First-principles data

crystal; symmetry; method; result
Pd1 Pt1 Se4; P2₁/c; DFT-PBEsol; unit-cell volume (12 atoms) 262.3 Å³
Al3 Ga2 Li3 Pd1; P6̄2m; DFT (r2SCAN); "unit-cell volume 137.8 Å³; number of atoms in the cell 9"
Be6 F30 Ge1 K8 Li6; Pm3̄; r²SCAN+rVV10; unit-cell volume (51 atoms) 808.9 Å³
Ag14 F12 I3 Rh1; C2/m; r²SCANh; unit-cell volume (Z = 2) 988.8 Å³
Cd1 Se4 Tl2 Zr1; I4̄2m; r²SCAN+rVV10; "unit-cell volume 445.4 Å³; number of atoms in the cell 16"
alpha-ZrNI; Pmmn; vdW-DF-cx; "unit-cell volume 143.8 Å³; number of formula units Z 2"
Pt2 Zn1; Pnma; DFT (r2SCAN); "unit-cell volume 175.4 Å³; number of formula units Z 4"
K2 Te6 Ti1 U2; C2/m; r²SCAN+rVV10; "unit-cell volume (Z = 2) 795.7 Å³; volume per atom 36.17 Å³"
Ca1 Pb3; Imm2; DFT (r2SCAN); unit-cell volume (Z = 2) 243.2 Å³
SrPbCl4; P4/mmm; DFT (r2SCAN); "unit-cell volume (6 atoms) 171.3 Å³; volume per atom 28.56 Å³"
Ta6RhPt5; Immm; DFT (r2SCAN); "unit-cell volume 384.5 Å³; number of formula units Z 2"
La1 Lu1; P6̄m2; DFT (r2SCAN); "unit-cell volume 67.19 Å³; number of formula units Z 1"
W3V; Fm-3m; SOGGA; "unit-cell volume 238.9 Å³; number of atoms in the cell 16"
Ga2 N3 Y1; Cm; DFT-PBE; unit-cell volume (Z = 4) 337.0 Å³
C1 N3 Nb4 Ru4; I4mm; r²SCAN+SOC; unit-cell volume (24 atoms) 289.0 Å³
Au1 Cu3 Pd12; P4/mmm; DFT (r2SCAN); "unit-cell volume (16 atoms) 231.7 Å³; volume per atom 14.48 Å³"
AlB2-type NbB₂; -; vdW-DF3-opt2; "unit-cell volume 27.71 Å³; number of formula units Z 1"
Cu1 Ir1 Mo2; Pmm2; r²SCAN+D3(BJ)-ATM; "unit-cell volume (4 atoms) 56.51 Å³; volume per atom 14.13 Å³"
Re1 W1; P4/nmm; DFT (r2SCAN); "unit-cell volume 61.52 Å³; number of formula units Z 2"
Ca1 Pd2 Sr1; Fm3̄m; DFT (r2SCAN); "unit-cell volume 376.2 Å³; number of formula units Z 4"
Cd1 S3 Te1 Zn3; Cm; DFT-PBEsol; "unit-cell volume (16 atoms) 363.2 Å³; volume per atom 22.70 Å³"
Ca1 O8 P2 Si1; C2/c; MACE-MPA-0+D3(BJ) (machine-learned potential); "unit-cell volume 532.8 Å³; number of atoms in the cell 48"
cubic LaCoO₃; Pm3̄m; BLYP; "unit-cell volume 58.92 Å³; number of atoms in the cell 5"
Ca2 O6 Sn1 Zr1; P4/mmm; DFT-PBEsol; "unit-cell volume 133.2 Å³; number of atoms in the cell 10"
B1 Nb2; R3̄m; DFT-PBEsol; unit-cell volume (hexagonal axes, 18 atoms) 250.8 Å³
Pt4Zn; I4/m; r²SCAN+D3(BJ); "unit-cell volume 147.4 Å³; number of atoms in the cell 10; volume per atom 14.74 Å³"
Al1 Cu1 Pt2; Pmmm; optB88-vdW; "unit-cell volume 56.62 Å³; number of atoms in the cell 4"
P1 Y1; Fm3̄m; DFT-PBEsol; unit-cell volume (8 atoms) 176.0 Å³
Cd2 Pb2 S1 Se3; P3m1; DFT-PBEsol; "unit-cell volume 251.3 Å³; number of atoms in the cell 8"
Br6 Cs1 Li1 Sn1; P312; PBEsol+D3(BJ); unit-cell volume (9 atoms) 312.3 Å³
Al1 Fe3 Sc1 Ti1; P6₃mc; DFT (r2SCAN); unit-cell volume (Z = 2) 172.7 Å³
C4 Ca2 N4 S1 Se3; P1; DFT-PBEsol; "unit-cell volume 250.1 Å³; number of formula units Z 1"